Calculated properties

With r²SCAN, we obtain for Ti8C5 in No. 166 a vibrational entropy (50 K) of 4 J/(mol K), a vibrational entropy (100 K) of 30 J/(mol K), a vibrational entropy (200 K) of 116 J/(mol K), a vibrational entropy (298 K) of 199 J/(mol K), a vibrational entropy (600 K) of 390 J/(mol K) and a vibrational entropy (1000 K) of 546 J/(mol K).

Calculations on ZnCu2Zr in No. 225 with r²SCAN yield a vibrational entropy (50 K) of 15.6 J/(mol K), a vibrational entropy (100 K) of 50.8 J/(mol K), a vibrational entropy (200 K) of 106.8 J/(mol K), a vibrational entropy (298 K) of 144.0 J/(mol K), a vibrational entropy (600 K) of 212.0 J/(mol K) and a vibrational entropy (1000 K) of 262.4 J/(mol K).

Calculations on Ga2BaO4 in No. 36 with r²SCAN yield a vibrational entropy (50 K) of 15.4 J/(mol K), a vibrational entropy (100 K) of 49.7 J/(mol K), a vibrational entropy (200 K) of 112.7 J/(mol K), a vibrational entropy (298 K) of 162.4 J/(mol K), a vibrational entropy (600 K) of 268.1 J/(mol K) and a vibrational entropy (1000 K) of 353.5 J/(mol K).

Calculations on YMgCuP2 in P3m1 with r²SCAN yield a vibrational entropy (50 K) of 13.0 J/(mol K), a vibrational entropy (100 K) of 44.5 J/(mol K), a vibrational entropy (200 K) of 103.0 J/(mol K), a vibrational entropy (298 K) of 146.0 J/(mol K), a vibrational entropy (600 K) of 228.5 J/(mol K) and a vibrational entropy (1000 K) of 291.0 J/(mol K).